{"compound": "tetragonal Co₂GdGe₂", "space_group": "I4/mmm, tetragonal", "method": "r²SCAN", "volume of the conventional unit cell (Z = 2) [Å³]": 157.2, "volume per atom [Å³]": 15.72}
{"compound": "Si5C", "space_group": "Imm2", "method": "MS-B86bl", "unit-cell volume [Å³]": 197.9, "number of atoms in the cell": 12}
{"compound": "rhombohedral Na₂CsAs", "space_group": "R3̄m, rhombohedral", "method": "HSE", "unit cell volume (hexagonal axes, Z = 3) [Å³]": 414.9}
{"compound": "tetragonal OsOCl₃", "space_group": "P4₂/mnm, tetragonal", "method": "r²SCAN+rVV10", "volume of the unit cell [Å³]": 413.0, "number of formula units Z": 4}
{"compound": "LaLuO3", "space_group": "R-3", "method": "HSE", "conventional cell volume (hexagonal axes, Z = 48) [Å³]": 3850, "volume per atom [Å³]": 16.04}
{"compound": "CoVS3", "space_group": "P21/m", "method": "optPBE-vdW", "unit cell volume (Z = 2) [Å³]": 154.1, "volume per atom [Å³]": 15.41}
{"compound": "orthorhombic CaSr₂F₆", "space_group": "Immm, orthorhombic", "method": "optB88-vdW", "unit cell volume [Å³]": 281.5, "number of formula units Z": 2}
{"compound": "orthorhombic SnZnMgO₄", "space_group": "Imma, orthorhombic", "method": "SevenNet-0 (machine-learned potential)", "unit-cell volume [Å³]": 341.0, "number of atoms in the cell": 28}
{"compound": "hexagonal BiPd", "space_group": "P6₃/mmc, hexagonal", "method": "r²SCAN", "cell volume [Å³]": 90.52, "number of formula units Z": 2}
{"compound": "monoclinic WFeSn₂O₆", "space_group": "C2/m, monoclinic", "method": "PBE+U", "conventional cell volume (20 atoms) [Å³]": 269.2}
{"compound": "monoclinic Pt₃SSe₄Te", "space_group": "Cm, monoclinic", "method": "PBE+D3(BJ)", "conventional cell volume [Å³]": 379.3, "number of atoms in the cell": 18}
{"compound": "rhombohedral Al₄Pt₂Co", "space_group": "R3̄m, rhombohedral", "method": "GGA-PBEsol", "unit cell volume (hexagonal axes) [Å³]": 304.6, "number of formula units Z": 3}